According to r²SCAN+rVV10, SnO [Pmn21] has a unit cell volume of 76.07 Å³ and a number of formula units Z of 2.

According to SevenNet-0 (machine-learned potential), BiO4Ta [I4_1/amd] has a unit cell volume (24 atoms) of 387.5 Å³ and a volume per atom of 16.14 Å³.

According to r2SCAN meta-GGA, AuLuP [P6_3/mmc] has a unit cell volume of 234.6 Å³ and a number of formula units Z of 4.

According to PBEsol+D3(BJ)+U, AgCdCuS4Sn [I-4] has a unit cell volume (Z = 2) of 343.4 Å³.